Computed values

DFT-r2SCAN run on Ac2PtHg4In4 [P4/mmm] finished: total spin moment = 0.00 μB per formula unit
r2SCAN+rVV10 run on BABF (BaAl(BO₃)F₂) [P-62c, hexagonal] finished: total spin moment = 0.00 μB per formula unit
DFT-r2SCAN run on Y2Fe5Co12 [R-3m] finished: total spin moment = 32.96 μB per formula unit
DFT-PBEsol run on beta1-trinickel silicide finished: total spin moment = 0.00 μB per formula unit
DFT-PBE run on tantalum diarsenide (TaAs₂) [C2/m, monoclinic] finished: total spin moment = 0.00 μB per formula unit
r2SCAN+U+rVV10 run on Ag1 Cl6 Co1 Rb2 [P4/mmm, tetragonal] finished: total spin moment = 0.00 μB per formula unit
DFT-r2SCAN run on Ge1 Te4 U1 [Cmc2₁, orthorhombic] finished: total spin moment = 0.00 μB per formula unit
r2SCAN+U run on O4 Si1 V2 [Pmma, orthorhombic] finished: total spin moment = 0.00 μB per formula unit